Computed values

r2SCAN+U shifted to the HSE06 gap predicts that Cl1 Cs1 O24 Se8 V4 (I4) has a photon energy at which the direct absorption coefficient reaches 1 μm⁻¹ of 3.45 eV, a computed onset energy in excess of the band gap Eg of 0.12 eV, a photon energy at which the direct absorption coefficient reaches 10 μm⁻¹ of 5.25 eV, a direct absorption coefficient at 589 nm of 0.00 per μm and a photovoltaic efficiency limit of a 0.5 μm film from direct optical transitions of 1.3 %.

r2SCAN shifted to the HSE06 gap gives BaAc2PtO5 (P4/mbm) a photon energy at which the direct absorption coefficient reaches 1 μm⁻¹ of 3.99 eV, a computed onset energy in excess of the band gap Eg of 0.38 eV, a photon energy at which the direct absorption coefficient reaches 10 μm⁻¹ of 4.13 eV, a direct absorption coefficient at 589 nm of 0.00 per μm and a photovoltaic efficiency limit of a 0.5 μm film from direct optical transitions of 0.0 %.

r2SCAN shifted to the HSE06 gap gives Nd2(C2O4)(HPO3)2·4H2O (P-1) (remark: 4f levels left out) a photon energy at which the direct absorption coefficient reaches 1 μm⁻¹ of 6.07 eV, a computed onset energy in excess of the band gap Eg of 0.45 eV, a photon energy at which the direct absorption coefficient reaches 10 μm⁻¹ of 6.50 eV, a direct absorption coefficient at 589 nm of 0.00 per μm and a photovoltaic efficiency limit of a 0.5 μm film from direct optical transitions of 0.0 %.

r2SCAN shifted to the HSE06 gap+SOC gives I3 Y1 (R-3) a photon energy at which the direct absorption coefficient reaches 1 μm⁻¹ of 3.73 eV, a computed onset energy in excess of the band gap Eg of 0.38 eV, a photon energy at which the direct absorption coefficient reaches 10 μm⁻¹ of 3.87 eV, a direct absorption coefficient at 589 nm of 0.00 per μm and a photovoltaic efficiency limit of a 0.5 μm film from direct optical transitions of 0.4 %.

r2SCAN+U shifted to the HSE06 gap gives Ce1 Mo2 Na1 O8 (I-4) a photon energy at which the direct absorption coefficient reaches 1 μm⁻¹ of 2.95 eV, a computed onset energy in excess of the band gap Eg of 0.13 eV, a photon energy at which the direct absorption coefficient reaches 10 μm⁻¹ of 5.77 eV, a direct absorption coefficient at 589 nm of 0.00 per μm and a photovoltaic efficiency limit of a 0.5 μm film from direct optical transitions of 4.6 %.

r2SCAN+U shifted to the HSE06 gap predicts that F6 Si1 V1 (R-3) has a photon energy at which the direct absorption coefficient reaches 1 μm⁻¹ of 5.23 eV, a computed onset energy in excess of the band gap Eg of 0.21 eV, a photon energy at which the direct absorption coefficient reaches 10 μm⁻¹ of 10.15 eV, a direct absorption coefficient at 589 nm of 0.00 per μm and a photovoltaic efficiency limit of a 0.5 μm film from direct optical transitions of 0.0 %.

r2SCAN shifted to the HSE06 gap predicts that keatite (SiO2) has a photon energy at which the direct absorption coefficient reaches 1 μm⁻¹ of 9.20 eV, a computed onset energy in excess of the band gap Eg of 1.63 eV, a photon energy at which the direct absorption coefficient reaches 10 μm⁻¹ of 9.52 eV, a direct absorption coefficient at 589 nm of 0.00 per μm and a photovoltaic efficiency limit of a 0.5 μm film from direct optical transitions of 0.0 %.

r2SCAN shifted to the HSE06 gap gives Ni2In-type BaF2 a photon energy at which the direct absorption coefficient reaches 1 μm⁻¹ of 8.67 eV, a computed onset energy in excess of the band gap Eg of 0.68 eV, a photon energy at which the direct absorption coefficient reaches 10 μm⁻¹ of 8.94 eV, a direct absorption coefficient at 589 nm of 0.00 per μm and a photovoltaic efficiency limit of a 0.5 μm film from direct optical transitions of 0.0 %.